phonons at Γ and the response to a field (r2SCAN+rVV10) run on Mg₃CdSb₈ in C222, temperature: 600, bands: hse06, carriers: holes, doping: 19 finished: static relative permittivity supplied to AMSET = 18.8, effective polar optical phonon energy ħω_po = 15 meV
phonons at Γ and the response to a field (r2SCAN+rVV10) run on CaPb₃Te₄ in Cmmm finished: static relative permittivity supplied to AMSET = 84.3, effective polar optical phonon energy ħω_po = 14 meV
phonons at Γ and the response to a field (r2SCAN+rVV10) run on CsAgTe3 in C2/c finished: static relative permittivity supplied to AMSET = 14.6, effective polar optical phonon energy ħω_po = 9 meV